GeO2 [I41/amd, no. 141]; DFT (PBEsol); unit cell volume (Z = 4) 126.3 Å³
K2Mg3SiP4 [C222]; HSE06 hybrid DFT; unit cell volume 488.4 Å³; number of formula units Z 2
Cu8Si [Fm-3m]; r2SCAN meta-GGA; unit cell volume 2928 Å³; number of atoms in the cell 252
Sc2In2YN5 [R3m, no. 160]; DFT (PBEsol); unit cell volume (hexagonal axes) 370.2 Å³; number of formula units Z 3; volume per atom 12.34 Å³